Simulation summary

With r2SCAN meta-GGA, we obtain for Cu8SiS6 in Pmn21, orthorhombic a principal component of the electric field gradient at the silicon site of 1.07 ×10²¹ V/m² and an EFG asymmetry parameter η at the Si site of 0.03.